DFT results

Co2Sn5 in C2/c, monoclinic by r²SCAN -> unit-cell volume (28 atoms) 558.6 Å³, volume per atom 19.95 Å³
LaPdSn2 in Pnma, orthorhombic by PBEsol -> unit cell volume (Z = 4) 379.4 Å³
Ti2CoCu in P4/mmm, tetragonal by PBEsol -> conventional cell volume (4 atoms) 53.22 Å³
FeCoPdCu in Pmmm, orthorhombic by PBEsol -> volume of the unit cell (4 atoms) 48.62 Å³, volume per atom 12.15 Å³
Al2NP in P-4m2, tetragonal by r²SCAN -> unit cell volume 59.04 Å³, number of atoms in the cell 4
Ti9SnO20 in I-4, tetragonal by r²SCAN -> unit-cell volume 698.4 Å³, number of formula units Z 2
NbV2Pt9 in P4/mmm, tetragonal by r²SCAN -> unit cell volume 182.0 Å³, number of formula units Z 1, volume per atom 15.17 Å³
Ti2Ir2SnTe in P-4m2, tetragonal by r²SCAN -> unit-cell volume (6 atoms) 116.2 Å³
Ge3Si3N8 in R-3m, rhombohedral by PBE -> cell volume V (hexagonal axes) 393.2 Å³, number of formula units Z 3
MgHfWN4 in P4_122, tetragonal by r²SCAN -> unit cell volume (Z = 4) 335.2 Å³, volume per atom 11.97 Å³
CoPdCu in Imm2 by EAM (force field) -> unit cell volume (Z = 2) 76.50 Å³
CsRb3Te2Cl8Br4 in P-4m2, tetragonal by PET-MAD-S 1.6 (machine-learned potential) -> conventional cell volume 589.1 Å³, number of atoms in the cell 18
In2AlAs3 in P3m1 by MACE-MPA-0 (machine-learned potential) -> unit cell volume 329.8 Å³, number of atoms in the cell 12
B6Ge in R-3m, rhombohedral by PET-OMat-S (machine-learned potential) -> conventional cell volume (hexagonal axes, Z = 6) 399.7 Å³
Ba4ZnCdAs4 in Cm, monoclinic by r²SCAN (remark: doubtful: this method may have relaxed the cell to another structure than the given one) -> unit cell volume 653.3 Å³, number of atoms in the cell 20
Nb6C5 in P3_112, trigonal by r²SCAN -> conventional cell volume (33 atoms) 403.9 Å³
MgLa2Cu3Al4 in P-4m2, tetragonal by HSE06 -> unit cell volume 201.2 Å³, number of atoms in the cell 10
K2NaNbSe4 in I-42m, tetragonal by PET-MAD-S 1.6 (machine-learned potential) -> volume of the unit cell (16 atoms) 478.9 Å³
K2Ni2O3 in I2_13, cubic by r2SCAN+U -> unit cell volume (Z = 4) 543.5 Å³
TiNbGe in Ima2, orthorhombic by MACE-MPA-0 (machine-learned potential) -> volume of the conventional unit cell (Z = 4) 197.4 Å³
Hf4CN3 in Pm-3m, cubic by PBE -> cell volume V 94.96 Å³, number of formula units Z 1
SrV2O5 in Pmmn, orthorhombic by r2SCAN+U -> unit cell volume 213.4 Å³, number of formula units Z 2, volume per atom 13.34 Å³
HfSi5N8 in Pm, monoclinic by PET-OMat-S (machine-learned potential) -> volume of the unit cell 162.8 Å³, number of atoms in the cell 14, volume per atom 11.63 Å³
CrSn2 in Fddd, orthorhombic by r²SCAN (remark: not the ground state; doubtful) -> unit cell volume (24 atoms) 540.4 Å³, volume per atom 22.52 Å³